Calculated properties

When Sc4MgNi2Pd2 (I4/mmm, #139) is calculated with BEEF-vdW, the net moment is 0.00 μB per formula unit.